First-principles data

tetragonal Ba₂Mg₃In₅ (P4̄m2, No. 115) | r2SCAN meta-GGA | shear modulus of elasticity 25.8 GPa | tensile modulus 63.2 GPa | Poisson's ratio σ 0.22 | density ρ 5.15 g/cc | bulk modulus (K) 37.9 GPa | universal anisotropy factor AU 0.19
orthorhombic Co₈UO₄(SO₄)₇ (Cmm2, No. 35) | r2SCAN+U | shear modulus of elasticity 32 GPa | tensile modulus 85 GPa
cubic SrCa₃Mg (Pm3̄m, No. 221) | r2SCAN meta-GGA | logarithmic volume derivative of the magnetic moment -2.57 | bulk modulus (K) 17.9 GPa
tetragonal RhIn₃ (P4₂/mnm, No. 136) | r2SCAN meta-GGA | mean Bader atomic volume of rhodium 19.8 Å3 | mean Bader atomic volume of indium 23.0 Å3
tetragonal SrIrPdGaSn (P4/nmm, No. 129) | r2SCAN meta-GGA | avg. Bader charge (Sr) 1.43 e | avg. Bader charge (Ir) -1.48 e | avg. Bader charge (Pd) -0.74 e | avg. Bader charge (Ga) 0.27 e | avg. Bader charge (Sn) 0.52 e
cubic LiTiIrSi (F4̄3m, No. 216) | r2SCAN meta-GGA | average volume per atom 13.2 Å³ per atom
hexagonal Zr₃V₂Ga₃ (P6₃/mcm, No. 193) | r2SCAN meta-GGA | DOS at the Fermi level 0.51 per eV per atom
cubic HfCoPdGa (F4̄3m, No. 216) | r2SCAN meta-GGA | occupation n_4s per Ga atom 1.1 | normalized first moment of the occupied Ga 4s projected density of states about EF -7.46 eV | occupation n_4p per Ga atom 2.6 | normalized first moment of the occupied Ga 4p projected density of states about EF -3.51 eV
Sr2Ni9Ga (Cmmm) | r2SCAN meta-GGA | formation energy per atom -0.07 eV atom⁻¹
orthorhombic KCaBr₃ (Pnma, No. 62) | r2SCAN+rVV10 | electron effective mass m* 0.37 m0
tetragonal VPd₉Sn₂ (P4/mmm, No. 123) | r2SCAN meta-GGA | mean Bader atomic volume of vanadium 10.3 Å3 | mean Bader atomic volume of palladium 16.1 Å3 | mean Bader atomic volume of tin 15.4 Å3
orthorhombic TiIn (Pnma, No. 62) | r2SCAN meta-GGA | In quadrupolar coupling constant CQ (absolute value) 176 MHz | highest zero-field quadrupole resonance frequency of the In nuclei 28.2 MHz
trigonal RbScSbH (P3m1, No. 156) | r2SCAN+D3(BJ)-ATM | average volume per atom 30.6 Å³ per atom
orthorhombic KYMo₂O₈ (Pbcn, No. 60) | r2SCAN meta-GGA | formation energy per atom -2.64 eV atom⁻¹
orthorhombic HfZrAuZn (Amm2, No. 38) | r2SCAN meta-GGA | imaginary part of the interband dielectric function at 0.5 eV 58 | imaginary part of the interband dielectric function at 0.75 eV 44 | imaginary part of the interband dielectric function at 1 eV 35 | imaginary part of the interband dielectric function at 1.25 eV 24 | imaginary part of the interband dielectric function at 1.5 eV 21 | imaginary part of the interband dielectric function at 2 eV 14
rhombohedral Eu₃Sn₂Se₂Te₃ (R3m, No. 160) | HISS | calculated band gap Eg 0.85 eV
Zn5Co19O32 (R3m) | r2SCAN+U | dNN(Co–O) 1.91 Å | dNN(Zn–O) 1.94 Å
monoclinic C₄H₁₂Cl₄S₂Sn (P2₁/c, No. 14) | r2SCAN+rVV10 | occupation n_3p per S atom 4.0 | occupation n_3p per Cl atom 5.5 | centroid of the occupied Cl 3p PDOS (E_VBM = 0) -1.31 eV
orthorhombic ordered Ga₀.₅Al₀.₅N (Pmn2₁, No. 31) | r2SCAN meta-GGA | lowest Γ-point phonon frequency excluding acoustic modes (imaginary reported as negative) 163.8 cm^-1 | κl,avg (300 K) 138.2 W m⁻¹ K⁻¹ | mean phonon thermal conductivity κph at 300 K, excluding phonon-isotope scattering 146.7 W m⁻¹ K⁻¹
trigonal PdAu₃In₃Sn₃ (P3m1, No. 156) | r2SCAN meta-GGA | occupation n_4d per Pd atom 9.3 | normalized first moment of the occupied Pd 4d projected density of states about EF -3.52 eV | occupation n_5d per Au atom 9.6 | normalized first moment of the occupied Au 5d projected density of states about EF -5.27 eV | occupation n_5s per In atom 1.2 | normalized first moment of the occupied In 5s projected density of states about EF -5.59 eV
Na2Hg2PoO6 (C2/m) | r2SCAN meta-GGA | electron effective mass m* 0.87 m0
monoclinic Cu₂In₂TeS₃ (C2, No. 5), Te-on-S antisite, 4c site at fractional coordinates (0.25, 0.73, 0.73), growth optimized for forming this defect | r2SCAN with HSE06 band edges | defect formation enthalpy with the Fermi energy at midgap 0.13 eV
tetragonal MnInAlSe₄ (I4̄, No. 82) | r2SCAN+rVV10 | occupation n_4p per Se atom 4.7 | centroid of the occupied Se 4p PDOS (E_VBM = 0) -2.26 eV
monoclinic SrSnV₂O₈ (C2/c, No. 15), La substitutional on Sr | r2SCAN with HSE06 band edges (remark: further charges may be stable) | E_ZPL (hole capture, initial charge 0) 3.71 eV | Franck–Condon relaxation energy on hole trapping by the 0 charge state 1.01 eV | average phonon energy for hole capture in charge state 0 80 meV | Huang–Rhys factor S (lower bound, hole capture, q = 0) 12.7 | classical barrier for nonradiative hole capture in charge state 0 1.80 eV | PL peak position for radiative hole capture by the 0 charge state 2.70 eV